Simulation summary

crystal	space group	functional	remark	result
CdPb₆Se₇	R3̄m, no. 166	MACE-MPA-0 (machine-learned potential)	-	cell volume V (hexagonal axes) 1224 Å³; number of formula units Z 3
Pb₃LiSiSe₄Br₃	P6₃, no. 173	HSE06	-	cell volume V (24 atoms) 693.4 Å³; volume per atom 28.89 Å³
In2BiSbS4	P2/m	HSE06	-	cell volume V 207.7 Å³; number of formula units Z 1; volume per atom 25.96 Å³
FeTa2S6	Cm	PET-OMat-S+D3(BJ) (machine-learned potential)	-	cell volume V 312.3 Å³; number of atoms in the cell 18; volume per atom 17.35 Å³
Mg₂S₂Br₃	P1̄, no. 2	r²SCAN	-	cell volume V 814.2 Å³; number of formula units Z 4
Mn₂As	P4/nmm, no. 129	PET-OMat-S (machine-learned potential)	-	cell volume V (Z = 2) 83.18 Å³
In3B3As4Sb2	P3m1	PBEsol	-	cell volume V 263.4 Å³; number of atoms in the cell 12
Fe₃Mn	Pm3̄m, no. 221	LDA	doubtful	cell volume V 38.91 Å³; number of atoms in the cell 4
Hf3TaN4	P4/mmm	rev-vdW-DF2	-	cell volume V (Z = 1) 89.98 Å³; volume per atom 11.25 Å³
Hg₂Cs	Imma, no. 74	r²SCAN	-	cell volume V 459.8 Å³; number of formula units Z 4
Sc₅YC₂	C2/m, no. 12	r2SCAN+SOC	-	cell volume V 327.3 Å³; number of formula units Z 2; volume per atom 20.45 Å³
4H-Ge	-	PET-OMat-S (machine-learned potential)	-	cell volume V 191.8 Å³; number of atoms in the cell 8; volume per atom 23.97 Å³